Calculated properties

* CaS₃V in Cmc2₁, No. 36: r2SCAN (remark: another spin order may be lower) magnetic moment per formula unit 0.81 μB
* MnMoV₄ in P4/mmm, No. 123: r2SCAN magnetic moment per formula unit 0.00 μB
* Sb₇Ti₂Zr₈ in Pnnm, No. 58: r2SCAN magnetic moment per formula unit 0.00 μB
* Br₂SZr₂ in R3̄m, No. 166: r2SCAN+D4 magnetic moment per formula unit 0.00 μB
* Ba₃O₆Ru in P2₁/c, No. 14: r2SCAN+rVV10 magnetic moment per formula unit 0.00 μB
* NbTi₃Zn₄ in Pmmm, No. 47: r2SCAN magnetic moment per formula unit 0.00 μB
* O₂Te in I4̄2d, No. 122: r2SCAN+D4 magnetic moment per formula unit 0.00 μB
* Al₃CoMn₆ in R3̄m, No. 166: r2SCAN magnetic moment per formula unit 5.71 μB
* As₂Fe₃Ni in Pm, No. 6: r2SCAN magnetic moment per formula unit 0.00 μB
* Ca₂PrSi₄ in Immm, No. 71: r2SCAN (remark: 4f moments left out) magnetic moment per formula unit 0.00 μB
* D022 Ni₃V in I4/mmm, No. 139: rVV10 magnetic moment per formula unit 0.00 μB
* FeNdSi₃ in I4mm, No. 107: PBEsol (remark: other calculations of this phase find no net moment) magnetic moment per formula unit 3.04 μB
* N₄O₁₂Ti in P2₁/c, No. 14: HSE06+D3 magnetic moment per formula unit 0.00 μB
* Co₂GeO₆Sr in R3̄c, No. 167: r2SCAN+U magnetic moment per formula unit 0.00 μB
* In₂Mn in P4/mmm, No. 123: SCAN (remark: other calculations of this phase find no net moment) magnetic moment per formula unit 3.31 μB
* ClCsI in I4/mmm, No. 139: r2SCAN+rVV10 magnetic moment per formula unit 0.00 μB
* β-As₂Te₃ in R3̄m, No. 166: r2SCAN+rVV10 magnetic moment per formula unit 0.00 μB
* AlFeHO₄ in C2/m, No. 12: r2SCAN+rVV10 magnetic moment per formula unit 0.00 μB
* PuAl3 in Pm-3m: LDA magnetic moment per formula unit 0.00 μB
* AlGaP₂ in P4̄m2, No. 115: optB86b-vdW magnetic moment per formula unit 0.00 μB
* Y2NiSiO6 in P-1: r2SCAN+U (remark: the magnetic order is undecided) magnetic moment per formula unit 2.0 μB
* La2MnPt3Ge4 in P-4m2: r2SCAN magnetic moment per formula unit 0.00 μB
* VFeRuAl in P4/nmm: r2SCAN (remark: the magnetic order is undecided) magnetic moment per formula unit 0.00 μB
* CoFeSi in P6₃/mmc, No. 194: r2SCAN magnetic moment per formula unit 3.3 μB
* NaMn2F6 in P321: PBE+U (remark: another spin order may be lower) magnetic moment per formula unit 9.0 μB
* CsAs4O6Cl in R-3m: r2SCAN+rVV10 magnetic moment per formula unit 0.00 μB
* MnNbO₆Ra₂ in I4/mmm, No. 139: r2SCAN+U+rVV10 magnetic moment per formula unit 0.00 μB
* β-B₄BaO₇: r2SCAN magnetic moment per formula unit 0.00 μB
* CaCoN in P4/mmm, No. 123: r2SCAN magnetic moment per formula unit 0.00 μB
* BaSc4Os2Sn in Cmcm: r2SCAN+rVV10 magnetic moment per formula unit 0.00 μB
* Ta2Ti2CN3 in P3m1: PBEsol+SOC (remark: another spin order may be lower) magnetic moment per formula unit 0.93 μB
* NiO₂Zn in R3̄m, No. 166: PBEsol magnetic moment per formula unit 0.00 μB